Simulation summary

r²SCAN with spin–orbit coupling run on paraelectric ISSb (Pnma) finished: Seebeck coefficient at zero doping and 900 K with 1/τ(E) ∝ DOS(E) = -819 μV K⁻¹
r²SCAN with spin–orbit coupling run on A15 SbTa3 (remark: The undoped crystal's own electrons and holes change the coefficient by 10 μV/K or more up to 10²¹ per cm³ at 300 K, up to 10²¹ at 600 K and up to 10²¹ at 900 K, and the second set's often at heavier doping and lower temperature too. Those values hang on the overlap, and on giving electrons and holes the same relaxation time. HSE06 gives these bands no gap) finished: Seebeck coefficient at zero doping and 300 K with 1/τ(E) ∝ DOS(E) = -16 μV K⁻¹, Seebeck coefficient at zero doping and 600 K with 1/τ(E) ∝ DOS(E) = -30 μV K⁻¹, Seebeck coefficient at zero doping and 900 K with 1/τ(E) ∝ DOS(E) = -42 μV K⁻¹
HSE06 with spin–orbit coupling run on Ba2Bi2O2S3 (C2/m) finished: Seebeck coefficient at zero doping and 900 K with 1/τ(E) ∝ DOS(E) = 170 μV K⁻¹
r²SCAN with spin–orbit coupling run on BiKP2S6 (P21) finished: Seebeck coefficient at zero doping and 900 K with 1/τ(E) ∝ DOS(E) = -221 μV K⁻¹
HSE06 with spin–orbit coupling run on CdGaSbTe (R3m) finished: Seebeck coefficient at zero doping and 300 K with 1/τ(E) ∝ DOS(E) = -696 μV K⁻¹, Seebeck coefficient at zero doping and 600 K with 1/τ(E) ∝ DOS(E) = -355 μV K⁻¹, Seebeck coefficient at zero doping and 900 K with 1/τ(E) ∝ DOS(E) = -235 μV K⁻¹
r²SCAN with spin–orbit coupling run on SbScSe3 (P21/m) (remark: The undoped crystal's own electrons and holes change the coefficient by 10 μV/K or more up to 10¹⁸ per cm³ at 900 K, and the second set's often at heavier doping and lower temperature too. Those values hang on the gap, and on giving electrons and holes the same relaxation time. r2SCAN usually makes a gap too narrow. HSE06 gives these bands a gap of 1.08 eV) finished: Seebeck coefficient at zero doping and 600 K with 1/τ(E) ∝ DOS(E) = 433 μV K⁻¹, Seebeck coefficient at zero doping and 900 K with 1/τ(E) ∝ DOS(E) = 298 μV K⁻¹
r²SCAN with spin–orbit coupling run on BaSrMgAsP (Cmc21) finished: Seebeck coefficient at zero doping and 600 K with 1/τ(E) ∝ DOS(E) = -797 μV K⁻¹, Seebeck coefficient at zero doping and 900 K with 1/τ(E) ∝ DOS(E) = -614 μV K⁻¹
r²SCAN with spin–orbit coupling run on barium cadmium germanide BaCdGe (P63/mmc) (remark: The undoped crystal's own electrons and holes change the coefficient by 10 μV/K or more up to 10²⁰ per cm³ at 300 K, up to 10²⁰ at 600 K and up to 10²⁰ at 900 K, and the second set's often at heavier doping and lower temperature too. Those values, of which some even have their sign reversed, hang on the overlap, and on giving electrons and holes the same relaxation time. r2SCAN can close a real gap. HSE06 gives these bands no gap) finished: Seebeck coefficient at zero doping and 300 K with 1/τ(E) ∝ DOS(E) = 51 μV K⁻¹, Seebeck coefficient at zero doping and 600 K with 1/τ(E) ∝ DOS(E) = 69 μV K⁻¹, Seebeck coefficient at zero doping and 900 K with 1/τ(E) ∝ DOS(E) = 61 μV K⁻¹
HSE06 with spin–orbit coupling run on rubidium bismuth sulfide RbBiS2 (R-3m) finished: Seebeck coefficient at zero doping and 900 K with 1/τ(E) ∝ DOS(E) = -780 μV K⁻¹
HSE06 with spin–orbit coupling run on Ga2PSb (P-4m2) finished: Seebeck coefficient at zero doping and 600 K with 1/τ(E) ∝ DOS(E) = -346 μV K⁻¹, Seebeck coefficient at zero doping and 900 K with 1/τ(E) ∝ DOS(E) = -234 μV K⁻¹